First-principles data

- NbTlB (space group #63): r²SCAN conventional cell volume 202.1 Å³, number of formula units Z 4
- ordered Na1.25Li0.75Te (space group #215): PBEsol+D3(BJ) conventional cell volume 323.7 Å³, number of atoms in the cell 12, volume per atom 26.98 Å³